DFT results

r2SCAN+rVV10 gives WTeSe [C2/m] a W RMS displacement per axis at 298 K of 0.075 Å, a Te RMS displacement per axis at 298 K of 0.084 Å and a Se RMS displacement per axis at 298 K of 0.085 Å. r2SCAN+rVV10 predicts that VSe4 [C2/c] has a V RMS displacement per axis at 298 K of 0.115 Å and a Se RMS displacement per axis at 298 K of 0.135 Å. r2SCAN+rVV10 gives Cu(HSeO3)2 [P2_1/c] a Cu RMS displacement per axis at 298 K of 0.111 Å, a H RMS displacement per axis at 298 K of 0.169 Å, a Se RMS displacement per axis at 298 K of 0.111 Å and an O RMS displacement per axis at 298 K of 0.135 Å. r2SCAN+U predicts that MnP2O7 [P2_1] has a Mn RMS displacement per axis at 298 K of 0.062 Å, a P RMS displacement per axis at 298 K of 0.068 Å and an O RMS displacement per axis at 298 K of 0.092 Å. r2SCAN gives CdV2O6 [C2/m] a Cd RMS displacement per axis at 298 K of 0.098 Å, a V RMS displacement per axis at 298 K of 0.083 Å and an O RMS displacement per axis at 298 K of 0.116 Å. r2SCAN predicts that ScTiN2 [R-3m] has a Sc RMS displacement per axis at 298 K of 0.053 Å, a Ti RMS displacement per axis at 298 K of 0.058 Å and a N RMS displacement per axis at 298 K of 0.058 Å. r2SCAN gives YB2C2 [P4/mbm] an Y RMS displacement per axis at 298 K of 0.063 Å, a B RMS displacement per axis at 298 K of 0.065 Å and a C RMS displacement per axis at 298 K of 0.064 Å. r2SCAN+rVV10 gives antifluorite K2Se a K RMS displacement per axis at 298 K of 0.159 Å and a Se RMS displacement per axis at 298 K of 0.142 Å. r2SCAN+rVV10 predicts that NpI3 [Cmcm] has a Np RMS displacement per axis at 298 K of 0.116 Å and an I RMS displacement per axis at 298 K of 0.124 Å. r2SCAN predicts that Sr3CaO4 [Cmmm] has a Sr RMS displacement per axis at 298 K of 0.074 Å, a Ca RMS displacement per axis at 298 K of 0.083 Å and an O RMS displacement per axis at 298 K of 0.087 Å. r2SCAN+U gives ErFeO3 [Pnma] an Er RMS displacement per axis at 298 K of 0.067 Å, a Fe RMS displacement per axis at 298 K of 0.062 Å and an O RMS displacement per axis at 298 K of 0.075 Å. r2SCAN+U predicts that K4Fe2O5 [P2_1/c] has a K RMS displacement per axis at 298 K of 0.127 Å, a Fe RMS displacement per axis at 298 K of 0.084 Å and an O RMS displacement per axis at 298 K of 0.111 Å.